When P on N's site in MgCN2 in P63/mmc is calculated with r2SCAN with HSE06 band edges (remark: further charges may be stable), the zero-phonon line energy E_ZPL for capture of an electron by the defect with charge +1 is 3.86 eV, the relaxation energy for electron capture in charge state +1 is 0.76 eV, the average phonon energy for electron capture in charge state +1 is 95 meV, the lower limit on the Huang–Rhys factor for electron capture by a center of charge +1 is 8.0, the classical barrier for nonradiative electron capture in the +1 charge state is 3.18 eV and the PL peak position for radiative electron capture by the +1 charge state is 3.10 eV.

When K₄(O₂)Br₃ in C2/c, No. 15 is calculated with r2SCAN+rVV10, the E_hull is 53 meV atom⁻¹, the E_coh per atom is 3.14 eV per atom and the density is 2.68 g/cm³.

When a rhombohedral CaCN₂(011̄2)/cubic Rb₂O(100) stack is calculated with r2SCAN+rVV10, the work per unit area to separate the interface into two free surfaces is 0.228 J/m^2, the shortest nearest-neighbour distance across the interface is 3.07 Å and the interface dipole barrier is 0.228 eV.

When TiW2Se2S4 in P3m1 is calculated with r2SCAN+rVV10, the interband threshold energy Eib is 0.39 eV, the solar absorptance of an opaque sample is 67 %, the daylight transmission at 10 nm thickness is 52 %, the hyperbolic spectral bandwidth Δ(ħω) is 0.00 eV and the average imaginary part of the interband relative permittivity (800–2500 nm) is 5.8.

We ran r²SCAN on Ti₄P₃ in I4̄3d, No. 220 and found that its Ti RMS displacement per axis at 0 K is 0.043 Å and its P RMS displacement per axis at 0 K is 0.045 Å.

We ran r²SCAN on BaAg₃ in R3̄m, No. 166 and found that its Drude plasma energy ħΩ_p is 4.41 eV, its square root of the mean-square Fermi velocity is 7.79 ×10⁵ m/s, its interconnect figure of merit ρλ is 21.0 ×10⁻¹⁶ Ω m², its minimum plasma frequency is 3.08 eV, its maximum Drude plasma frequency is 4.94 eV and its resistivity × MFP along the best axis is 17.8 ×10⁻¹⁶ Ω m².

We ran r²SCAN on Cu₂TiO₄ in C2/m, No. 12 and found that its largest site-resolved magnetic moment is 0.54 μB, its Js is 0.00 T and its energy advantage of parallel spin alignment over the best alternative arrangement is -39 meV per magnetic atom.

When Ge₃Nb₈SiTe₁₆ in P1̄, No. 2 is calculated with r2SCAN+rVV10, the formation energy per atom is -0.55 eV per atom.

We ran r2SCAN+rVV10 on C14H24N6Rb2 in P-1 and found that its 1s-projected electron count per H site in the occupied bands is 0.5 and its DOS-weighted average of E − E_VBM over occupied H 1s states is -8.22 eV.

When HgMn(SeO4)2 in C2/m is calculated with r2SCAN+U shifted to the HSE06 gap, the long-wavelength index of refraction is 1.87, the high-frequency dielectric constant is 3.48, the real refractive index (589 nm) is 1.92, the birefringence in the long-wavelength limit is 0.061, the optical birefringence at 589 nm is 0.073 and the lowest photon energy with direct absorption coefficient α_dir ≥ 1 μm⁻¹ is 2.86 eV.

When La₃BiS₆ in R3̄, No. 148 is calculated with r2SCAN+rVV10, the electron effective mass is 2.20 m₀.

When NiRh₁₂Ir₃ in P4/mmm, No. 123 is calculated with r²SCAN, the Drude plasma energy ħΩ_p is 6.61 eV, the square root of the mean-square Fermi velocity is 4.53 ×10⁵ m/s, the interconnect figure of merit ρλ is 5.50 ×10⁻¹⁶ Ω m², the minimum plasma frequency is 5.76 eV, the maximum Drude plasma frequency is 6.99 eV and the resistivity × MFP along the best axis is 4.98 ×10⁻¹⁶ Ω m².